MgCd2Hg2Te5 in Imm2, no. 44 by MACE-MPA-0 (machine-learned potential) → unit cell volume 730.1 Å³, number of formula units Z 2
In3SbS6 in P2_1/m, no. 11 by DFT-PBEsol → unit cell volume 455.6 Å³, number of atoms in the cell 20
Nb2Pd in Fmmm, no. 69 by DFT-PBEsol → unit cell volume (12 atoms) 196.6 Å³
GaAlAs2 in Pmc2_1, no. 26 by SevenNet-l3i5 (machine-learned potential) → unit cell volume 190.0 Å³, number of atoms in the cell 8
BaCaPb4 in Pnma, no. 62 by DFT-HSE06 → unit cell volume 815.6 Å³, number of atoms in the cell 24, volume per atom 33.98 Å³
InGaN2 in P-3m1, no. 164 by DFT (LDA) → unit cell volume 101.5 Å³, number of formula units Z 2, volume per atom 12.68 Å³
In2Te5 in I4/m by DFT-PBE → unit cell volume (14 atoms) 513.8 Å³
Zr12In2BiPb in Fm-3, no. 202 by DFT-PBEsol → unit cell volume 1406 Å³, number of formula units Z 4
AlMo6S8 in P1 by DFT-PBEsol → unit cell volume 263.4 Å³, number of formula units Z 1, volume per atom 17.56 Å³
LaScCN2O2 in P3m1 by DFT-r2SCAN → unit cell volume 99.35 Å³, number of atoms in the cell 7
Ta6Mo5Co in Immm, no. 71 by DFT-r2SCAN → unit cell volume 391.0 Å³, number of atoms in the cell 24
ZrTi3N2 in Amm2, no. 38 by DFT-r2SCAN → unit cell volume (12 atoms) 158.8 Å³, volume per atom 13.24 Å³
Ga4SbPBi2 in I-4, no. 82 by DFT-HSE06 → unit cell volume (16 atoms) 445.5 Å³
Pd9Pt2Ag in P4/mmm, no. 123 by DFT-r2SCAN → unit cell volume (Z = 1) 181.9 Å³, volume per atom 15.16 Å³
TaTe in P4/nmm, no. 129 by r2SCAN+D4 → unit cell volume (4 atoms) 96.36 Å³
Ba2MgPt4Ge3 in P-4m2, no. 115 by DFT-r2SCAN → unit cell volume 211.6 Å³, number of formula units Z 1
RbMnB3F12 in Cm, no. 8 by PBE+U → unit cell volume 552.5 Å³, number of atoms in the cell 34
SrNi2B2N in I4/mmm, no. 139 by DFT-r2SCAN → unit cell volume (12 atoms) 134.5 Å³
C17H13NO in P-1, no. 2 by r2SCAN+rVV10 → unit cell volume (64 atoms) 589.4 Å³
Bi4Te3Se3 in Cm, no. 8 by r2SCAN+rVV10 → unit cell volume 641.8 Å³, number of formula units Z 2, volume per atom 32.09 Å³
MoNiCu in P3m1, no. 156 by EAM (force field) → unit cell volume (3 atoms) 41.19 Å³, volume per atom 13.73 Å³
Pd8GaGe2 in C2/m, no. 12 by DFT-r2SCAN → unit cell volume 331.3 Å³, number of formula units Z 2
HfWO4 in Cmmm, no. 65 by DFT-r2SCAN → unit cell volume 143.0 Å³, number of atoms in the cell 12
NiPtAl4 in P4/mmm by DFT-r2SCAN → unit cell volume 96.11 Å³, number of formula units Z 1